DFT results

bismuth ruthenium oxide (BiRuO4) [P21/c] by r2SCAN meta-GGA (remark: has imaginary modes) → most negative vibrational frequency of the lattice -15 cm⁻¹, upper limit of the phonon spectrum 732 cm⁻¹
intermetallic VMoRh6 [P-6m2] by r2SCAN meta-GGA → plasma energy 4.74 eV, Fermi-surface rms average of vF 4.38 ×10⁵ m/s, ρλ 10.5 ×10⁻¹⁶ Ω m², minimum plasma frequency 4.72 eV, max. plasma freq. 4.80 eV, resistivity scaling figure of merit ρλ for the best axis 9.59 ×10⁻¹⁶ Ω m²
amorphous Hf83Si11Y6 oxide by r2SCAN+rVV10 (remark: a learned potential made the glass) → mass density ρm 8.455 g/cm³, Young's modulus E 141.638 GPa, mean coordination of the cations 6.109, average bond length 2.086 Å, formation energy per atom -3.648 eV/atom
Na2Ga2S3Se [R3m] by r2SCAN+D3(BJ) → mass per unit volume 2.979 g/cm³, average nearest-neighbour interatomic distance 2.484 Å, lattice parameter a 3.791 Å, cell parameter along the c axis 48.45 Å, average distance from the Na site to its 4 nearest neighbors 2.790 Å
OsC3O3Cl2 [C2/m] by r2SCAN+rVV10 → energy separation between the two highest valence bands 0.05 eV
magnesium zirconium nitride (MgZr3N4) [I4/mmm], (101) surface, terminated by half a plane of MgN over ZrN by r2SCAN meta-GGA → isotropic part of the surface stress tensor (positive for tension) 0.9 N/m
Sr5CaAl2O8F2 [Fmm2], chromium-on-aluminum substitution, in the growth that favours it most by r2SCAN with HSE06 band edges → energy of formation for net charge +3 with the electron chemical potential at the VBM -4.21 eV, energy of formation for net charge +2 with the electron chemical potential at the VBM -3.65 eV, energy of formation for net charge +1 with the electron chemical potential at the VBM -2.08 eV, energy of formation for net charge 0 with the electron chemical potential at the VBM 1.18 eV, energy of formation for net charge -1 with the electron chemical potential at the VBM 5.60 eV, energy of formation for net charge -2 with the electron chemical potential at the VBM 10.72 eV
cesium gold telluride (CsAu3Te2) [P-3m1] by r2SCAN shifted to the HSE06 gap + spin-orbit coupling → calculated optical absorption onset relative to Eg 0.20 eV, photon energy at which the direct absorption coefficient reaches 10 μm⁻¹ 2.78 eV, direct contribution to the absorption coefficient at 589 nm 0.00 per μm, theoretical maximum power conversion efficiency of a 0.5 μm thick solar cell from direct absorption 12.3 %
monoclinic aluminum niobate, interstitial oxygen by r2SCAN with HSE06 band edges (remark: further charges may be stable) → emission bandwidth at room temperature for hole capture by a center of charge -2 0.69 eV
Nb6Sn5 [Immm], (100) surface by r2SCAN meta-GGA → specific surface energy 1.59 J/m²
indium gallium aluminum sulfide (In2GaAlS4) [I-4] by B1WC → calculated bandgap energy 2.35 eV
CdHg5Se2Te4 [Cm] by optB88-vdW → atomic volume 35.2 Å3/atom